Computed values

[r²SCAN+U] Ti2VO6 [Pnnm]: mean V spin magnetic moment including the spin polarization it induces = 1 Bohr magnetons
[r²SCAN] MgCoIn2 [Imm2]: mean Co spin magnetic moment including the spin polarization it induces = 0.97 Bohr magnetons
[r²SCAN+U] Cr2(PO4)(P2O7) [C2/c]: mean Cr spin magnetic moment including the spin polarization it induces = 2.5 Bohr magnetons
[r²SCAN] monoclinic Ca2NiRhO6 [C2/m]: mean Ni spin magnetic moment including the spin polarization it induces = 1.71 Bohr magnetons, mean Rh spin magnetic moment including the spin polarization it induces = 2.56 Bohr magnetons